Simulation summary

Bi-2223 (Sr2Ca2Bi2Cu3O10)
functional: r²SCAN+U
Bi 6s orbital occupancy per atom: 1.7
occupied Bi 6s band centre relative to E_F: -10.59 eV
Bi 6p orbital occupancy per atom: 1.6
occupied Bi 6p band centre relative to E_F: -4.41 eV
Cu 3d orbital occupancy per atom: 9.2
occupied Cu 3d band centre relative to E_F: -4.13 eV

Ir5In in P-62m, keeping the Pt5In lattice
functional: DFT-PBEsol
D(E) averaged from about 0.2 eV below to about 0.2 eV above E_F: 0.945 states/eV per atom
orientationally averaged unscreened plasma frequency: 3.759 eV
free-carrier plasma energy in the ab plane: 3.122 eV
ħω_p,c: 4.784 eV
ρ × λ (directional average): 12.76 10⁻¹⁶ Ω m²
resistivity–mean free path product in the basal plane: 17.22 10⁻¹⁶ Ω m²

HgV2O2F8 in P-1
functional: r²SCAN+rVV10
E above hull: 0.0 meV/atom
cohesive energy E_c: 4.43 eV/atom
crystal density: 4.95 g/cc
formation energy with SOC: -2.624 eV/atom

BaLa4Cu4FeO13 in P4/m
functional: DFT-r2SCAN
heat of formation: -2.39 eV/atom

C6H18I6N2Pb in P21/c
functional: r²SCAN+rVV10
m_h* (∥ b): 0.46 m_0
hole effective mass m_h* at 3° from [001]: 0.55 m_0
hole effective mass m_h* at 3° from the (100) normal: 4.5 m_0

NaLi2Cl3 in I4/mmm
functional: DFT-r2SCAN
V/N: 18.7 Å³/atom

Rh3Cu in R-3m
functional: DFT-r2SCAN
magnetization M: 0.00 Bohr magnetons per atom

C8H24Cl2S2Sb2Sn in P21/c, Mössbauer signal from 121Sb nuclei
functional: r²SCAN+rVV10
Sb isomer shift relative to InSb: 3.07 mm/s
signed quadrupole coupling constant (QCC) of Sb: -5.77 mm/s
electric field gradient V_zz at Sb: 13.2 ×10²¹ V/m²
EFG asymmetry parameter η at the Sb site: 0.22

MgNi3Ga2 in P6/mmm
functional: DFT-r2SCAN
density of states at the Fermi level: 0.30 per eV per atom

Ca2Fe2Ge2C(1 0 0) slab in C2/m, top layer Ca, then C
functional: DFT-r2SCAN
E_vac − E_F: 2.47 eV

Ba2SrPd4Sb3 in P-4m2
functional: r²SCAN+rVV10
barium 5d density of states at the Fermi energy per eV per barium atom: 0.42
strontium 4d density of states at the Fermi energy per eV per strontium atom: 0.19
palladium 4d density of states at the Fermi energy per eV per palladium atom: 0.30
antimony 5s density of states at the Fermi energy per eV per antimony atom: 0.038
antimony 5p density of states at the Fermi energy per eV per antimony atom: 0.53

Pm-3m MgAg(100) on P42/nmc ZrO2(001)
functional: r²SCAN+rVV10
remark: this method failed a lab check: work of separation
ideal work of separation (W_sep): 1.20 J m-2

Ge7Si9 in Pm, Al on Ge's site, site 1a at 0.63 0 0.63
functional: DFT-HSE06
trap level E_t − E_v (0/-1): 0.02 eV
trap depth E_c − E_t (0/-1): 0.97 eV

BiScO3(010) on GaAs(110)
functional: r²SCAN+rVV10 with HSE06 band edges
valence band offset ΔE_v (positive if lower in the substrate): -1.93 eV
conduction band offset ΔE_c (positive if lower in the substrate): 0.35 eV

CrCl3 in C2/m
functional: r²SCAN0
heat of formation: -1.64 eV/atom
measured: formation enthalpy -570.3 kJ/mol (monoclinic, 298 K)

Sr5CaO6 in C2/m
functional: DFT-r2SCAN
electron mass in a direction 34° away from the perpendicular to the b–c plane: 0.52 m_0
m_e* along b: 0.53 m_0
electron effective mass in a direction tilted 34 degrees from the c axis: 0.56 m_0